We ran DFT (r2SCAN) on Ti$_2$TaAuC (space group P4/mmm) and found that its unit-cell volume is 74.05 Å³ and its number of atoms in the cell is 5.
We ran DFT (r2SCAN) on Al$_3$C$_2$N (space group P2/m) and found that its unit-cell volume is 531.4 Å³, its number of formula units Z is 8 and its volume per atom is 11.07 Å³.
We ran MS-PBEl on PdPb$_4$ (space group Ccce) and found that its unit-cell volume (20 atoms) is 548.4 Å³ and its volume per atom is 27.42 Å³.
When Zn(BH$_4$)$_2$ (space group I4$_1$22) is calculated with DFT (r2SCAN), the unit-cell volume is 574.2 Å³ and the number of atoms in the cell is 44.
We ran DFT-PBEsol on NaBiTi$_2$O$_6$ (space group C2/m) and found that its unit-cell volume is 304.0 Å³ and its number of formula units Z is 2.
When MgCd3SeSTe2 (space group Pm) is calculated with MACE-MPA-0 (machine-learned potential), the unit-cell volume is 252.8 Å³ and the number of formula units Z is 1.
We ran DFT-PBEsol on LiVP$_3$O$_{10}$H (space group C2) and found that its unit-cell volume (Z = 2) is 470.8 Å³ and its volume per atom is 14.71 Å³.
We ran PET-OMat-S (machine-learned potential) on Cr3NbZr2N6 (space group P3m1) and found that its unit-cell volume (12 atoms) is 123.0 Å³.
When 15R-ZnS (space group R3m) is calculated with PET-OMAD-S (machine-learned potential), the unit-cell volume (hexagonal axes, 30 atoms) is 576.7 Å³.
We ran hybrid DFT (HSE06) on NaMn$_4$HO$_4$ (space group I-4) and found that its unit-cell volume is 266.4 Å³ and its number of formula units Z is 2.
When elpasolite-type Cs$_2$NaAlF$_6$ is calculated with DFT (r2SCAN), the unit-cell volume is 635.6 Å³ and the number of atoms in the cell is 40.
We ran optB86b-vdW on Bi2AsS2 (space group C2/m) and found that its unit-cell volume is 513.0 Å³, its number of atoms in the cell is 20 and its volume per atom is 25.65 Å³.
When NaCdF$_3$ (space group R3c) is calculated with DFT-PBEsol, the unit-cell volume (hexagonal axes, 30 atoms) is 429.5 Å³.
We ran r2SCAN+rVV10 on PbCu$_2$O$_2$ (space group C2/c) and found that its unit-cell volume (20 atoms) is 292.6 Å³.
When MgZrRuRh (space group F-43m) is calculated with r2SCAN-L, the unit-cell volume (16 atoms) is 259.9 Å³ and the volume per atom is 16.24 Å³.
We ran DFT (r2SCAN) on Ti$_8$TaV$_{15}$O$_{56}$ (space group R3) and found that its unit-cell volume (hexagonal axes, 240 atoms) is 3758 Å³.
We ran DFT (r2SCAN) on ZrNiSb (space group Pnma) and found that its unit-cell volume is 213.6 Å³, its number of atoms in the cell is 12 and its volume per atom is 17.80 Å³.
We ran PBE+U on CsBaVO3 (space group Cmce, #64) and found that its unit-cell volume (48 atoms) is 974.4 Å³.
We ran PET-OMat-S (machine-learned potential) on AgO (space group P4$_2$/mmc) and found that its unit-cell volume is 60.24 Å³ and its number of atoms in the cell is 4.
When Ag$_2$SnCl$_6$ (space group R-3) is calculated with r2SCAN+rVV10, the unit-cell volume (hexagonal axes, Z = 3) is 646.6 Å³.
We ran DFT (r2SCAN) on KMgAlH$_6$ (space group P312) and found that its unit-cell volume is 117.9 Å³ and its number of formula units Z is 1.
When KPt$_4$Si$_4$ (space group I422) is calculated with DFT (r2SCAN), the unit-cell volume is 330.7 Å³ and the number of formula units Z is 2.
When Rb$_4$Cu$_6$O$_5$ (space group P6$_3$/m) is calculated with r2SCAN+U, the unit-cell volume (Z = 2) is 593.4 Å³.
We ran DFT (r2SCAN) on ScAl$_2$ (space group Cmmm) and found that its unit-cell volume is 216.4 Å³ and its number of formula units Z is 4.